First-principles data

formula	space group	functional	unit cell volume (32 atoms) [Å³]	volume per atom [Å³]
tetragonal GaSc2Te	I41/amd	r2SCAN meta-GGA	722.9	22.59